Calculated properties

Crystal; Space group; Functional; Result
GaPt₃Pd₂; C2/m, no. 12; r²SCAN; "Drude plasma energy ħΩ_p 4.68 eV; root-mean-square Fermi velocity 3.61 ×10⁵ m/s; interconnect figure of merit ρλ 9.48 ×10⁻¹⁶ Ω m²; ħω_p,min 3.61 eV; highest plasma frequency ω_p in any direction 5.24 eV; product of bulk resistivity and mean free path (ρ_0λ) along the optimal axis 7.77 ×10⁻¹⁶ Ω m²"
PdMoTiHf; P4mm, no. 99; PET-OMat-S (machine-learned potential); E_form -0.4 eV/atom
V₃BiBa₂O₁₁; P2₁/c, no. 14; r2SCAN shifted to the HSE06 gap; "refractive index n along [010] at λ = 589 nm 2.07; n_c(589 nm) 2.10; refractive index at 589 nm normal to the bc plane 2.15"
Ga₃V₁₂Ge; Pmmm, no. 47; r²SCAN; "mean Bader basin volume V_Bader of V 12.1 Å³; mean Bader basin volume V_Bader of Ga 17.0 Å³; mean Bader basin volume V_Bader of Ge 18.3 Å³"